| crystal | symmetry | case | method | specific surface energy [J/m²] |
|---|---|---|---|---|
| LaThB4C2 | R-3m | (0001) surface | DFT-r2SCAN | 1.43 |